r²SCAN+rVV10 run on Li2AtBr (P3m1, trigonal) finished: E_hull = 34 meV/atom, ρ_calc = 4.24 g cm⁻³, E_form (SOC) = -1.345 eV/atom
r2SCAN run on V2FePtN (P4/mmm) finished: hyperbolic spectral bandwidth Δ(ħω) = 0.00 eV, mean imaginary part of the interband dielectric function from 800 to 2500 nm = 45
r2SCAN run on DyAl2Si2 (P-3m1) finished: shear modulus of elasticity = 47 GPa, Young's modulus = 119 GPa
HSE06 run on Cs3SrCr2Br9 (P-3m1, trigonal) finished: theoretical minimum direct band gap = 1.55 eV
GW (G0W0 from HSE06) run on Sc2S2Te (Immm, orthorhombic), +3% biaxial strain in the (100) plane finished: theoretical min. direct gap = 2.727 eV
r²SCAN+U run on YFeO4 (I4_1/amd, tetragonal) finished: Curie–Weiss θ = 135 K
HSE06 run on zircon-type YAsO4 (I41/amd), O vacancy (remark: further charges may be stable) finished: (+2/0) level relative to the valence band maximum = 1.90 eV, (+2/0) level's depth below the conduction band minimum = 4.21 eV
r²SCAN with HSE06 band edges run on Zn8TeSe7 (F-43m), Se on Zn's site, site 16e at 0.13 0.13 0.13 finished: ZPL (e⁻ capture at q = +1) = 1.63 eV, Franck–Condon relaxation energy on electron trapping by the +1 charge state = 0.47 eV, ⟨ħω⟩ (e⁻ capture, initial q = +1) = 20 meV, lower limit on the Huang–Rhys factor for electron capture by a center of charge +1 = 23.2, classical barrier for electron capture by multiphonon emission at a center of charge +1 = 0.71 eV, PL band maximum ħω_max for radiative capture of a CBM electron in charge state +1 = 1.16 eV
PBEsol run on ordered YTe0.5Se0.5 (R3m, rhombohedral), point defect Cl_Se, 1 in 7 finished: density of states within about 0.4 eV of the Fermi energy = 0.431 states/eV per atom
r²SCAN+U run on Ca2EuCu2O4Cl2 (I4/mmm, tetragonal) finished: ΔHf = -2.28 eV/atom
r²SCAN+rVV10 run on KPdPSe4 (I4/mcm, tetragonal) finished: atomic volume = 29.6 Å³ per atom
r²SCAN+rVV10 run on L10 AgSbTe2 finished: Im ε_inter at ħω = 0.5 eV = 169, Im ε_inter at ħω = 0.75 eV = 101, Im ε_inter at ħω = 1 eV = 66, Im ε_inter at ħω = 1.25 eV = 50, Im ε_inter at ħω = 1.5 eV = 25, Im ε_inter at ħω = 2 eV = 8.7
r2SCAN run on Hf2ZrC2 (R-3m, rhombohedral) finished: perceptual lightness L* = 72, colour parameter a* = -1, CIE b* = 1, C* = 1
r2SCAN run on Ni2Pt2SnSi (P4mm) finished: intraband plasma frequency = 3.50 eV, vF,rms = 5.31 ×10⁵ m/s, resistivity–mean free path product (ρλ) = 24.6 ×10⁻¹⁶ Ω m², lowest plasma frequency ωp = 3.12 eV, highest plasma frequency ωp in any direction = 3.68 eV, ρλ product along the best axis = 23.1 ×10⁻¹⁶ Ω m²
r2SCAN run on Ba2Au3Zn4Al (P-4m2, tetragonal) finished: unscreened intraband plasma energy = 4.04 eV, lowest bare plasma energy over all polarisations = 2.80 eV, lowest volume plasmon energy Ep = 9.50 eV, localised surface plasmon Q factor (−ε1/ε2) for 633 nm light = 0.67, solar absorptance of an opaque sample = 33 %, VLT (10 nm film) = 28 %
r2SCAN run on Cu2SiSe4 (I-42m, tetragonal), +0.8% biaxial strain in the (110) plane finished: out-of-plane strain ε⊥ for the (110) orientation = -0.811 %